Simulation summary

Compound, Symmetry, Method, "Conventional cell volume (hexagonal axes, 12 atoms) [Å³]"
Y2TeS, R3m, LDA, 278.9